formula	space group	system	theory	mean density of states in a window of roughly ±0.4 eV centred on E$_{F}$ [states/eV per atom]
Y$_{2}$Ni$_{4}$CuAs$_{3}$	P$\bar{4}$m2	neutral vacant Ni site (site 1 of 3), 30-atom host supercell	DFT-PBEsol	0.549